LiMg2CoFeS5 (P1) was studied in r²SCAN, where its net magnetic moment μ equals 0.20 Bohr magnetons per atom.